Computed values

PBE-D3(BJ) predicts that cancrinite-type SiO2 at 6 bar and 480 K has a lattice energy relative to the quartz form of 10.4 kJ/mol per T.